{"formula": "yavapaiite-type BaGe(PO4)2", "sg": "C2/m", "case": "Tb on Ba's site", "xc": "r2SCAN with HSE06 band edges", "unpaired electrons outside 4f shells (charge +1)": 0.00, "unpaired electrons outside 4f shells (charge 0)": 1, "unpaired electrons outside 4f shells (charge -1)": 0.00}
{"formula": "Tm6UO12", "sg": "R-3", "case": "Mg_Tm", "xc": "r2SCAN with HSE06 band edges", "unpaired electrons outside 4f shells (charge +1)": 0.00, "unpaired electrons outside 4f shells (charge 0)": 1, "unpaired electrons outside 4f shells (charge -1)": 0.00}